When Rh₄SnZn₃ (I4/mmm) is calculated with r2SCAN+rVV10, the volume of the conventional unit cell is 222.8 Å³ and the number of formula units Z is 2.
We ran r2SCAN on CuTeY₄ (Pnma) and found that its volume of the conventional unit cell is 643.7 Å³ and its number of formula units Z is 4.
When O₆V₃Y (C2/m) is calculated with r2SCANh, the volume of the conventional unit cell (20 atoms) is 237.4 Å³.
When TiTaPtAl5 (P4/mmm) is calculated with PBEsol, the volume of the conventional unit cell is 123.5 Å³ and the number of formula units Z is 1.
When AlGa₂In₃P₆ (P31m) is calculated with LDA, the volume of the conventional unit cell is 265.6 Å³ and the number of atoms in the cell is 12.
When CuPt (P6₃/mmc) is calculated with HSE06, the volume of the conventional unit cell (4 atoms) is 55.01 Å³ and the volume per atom is 13.75 Å³.
When CuInSe₂ (P3m1) is calculated with PBEsol, the volume of the conventional unit cell (Z = 1) is 96.08 Å³ and the volume per atom is 24.02 Å³.
We ran PBEsol on NbPt₃ (Pm3̄m) and found that its volume of the conventional unit cell is 61.60 Å³ and its number of formula units Z is 1.
When Ga₄O₁₁Sc₄ (P1) is calculated with r2SCAN, the volume of the conventional unit cell (Z = 1) is 200.6 Å³.
We ran PET-OMat-S (machine-learned potential) on Y4S4TeSe (C2/m) and found that its volume of the conventional unit cell is 582.6 Å³, its number of formula units Z is 2 and its volume per atom is 29.13 Å³.
When Hf₅O₃Zr (P31m) is calculated with vdW-DF, the volume of the conventional unit cell (Z = 1) is 145.2 Å³.
We ran r2SCAN on Mn₃Ni₂P₃Rh (Amm2) and found that its volume of the conventional unit cell is 223.9 Å³ and its number of formula units Z is 2.
We ran HSE06 on Mo₂Ru₄Si₃Ti₃ (I4/mmm) and found that its volume of the conventional unit cell is 326.6 Å³, its number of formula units Z is 2 and its volume per atom is 13.61 Å³.
When Na₂O₈V₃ (P4bm) is calculated with r2SCAN+U, the volume of the conventional unit cell is 379.9 Å³ and the number of formula units Z is 2.
We ran r2SCAN+rVV10 on Cs2MgS2 (Ibam) and found that its volume of the conventional unit cell (Z = 4) is 657.0 Å³ and its volume per atom is 32.85 Å³.
We ran LDA on Ag₂In₃NaS₆ (C2/m) and found that its volume of the conventional unit cell is 458.9 Å³ and its number of atoms in the cell is 24.
When GeO₆Si₂ (C222) is calculated with rigid-ion Morse (force field), the volume of the conventional unit cell (Z = 2) is 268.0 Å³.
We ran r2SCAN+rVV10 on CaLiN (P4₂/mmc) and found that its volume of the conventional unit cell is 91.99 Å³ and its number of atoms in the cell is 6.
We ran r2SCAN on Li2CdIn (F-43m) and found that its volume of the conventional unit cell is 303.8 Å³ and its number of formula units Z is 4.
We ran rev-vdW-DF2 on CoSBr (Pmmn) and found that its volume of the conventional unit cell (Z = 2) is 116.8 Å³.
When K2CuF4 (Fmmm) is calculated with PBEsol (remark: not the ground state), the volume of the conventional unit cell is 422.5 Å³ and the number of formula units Z is 4.
We ran HSE06 on HgMg₂O₃ (P4₂/mmc) and found that its volume of the conventional unit cell is 202.6 Å³ and its number of atoms in the cell is 12.
We ran r2SCAN on Al₂O₅Rh (P1̄) and found that its volume of the conventional unit cell (Z = 4) is 329.9 Å³ and its volume per atom is 10.31 Å³.
We ran PBEsol on TaNb2C3 (Cm) and found that its volume of the conventional unit cell (Z = 4) is 263.3 Å³.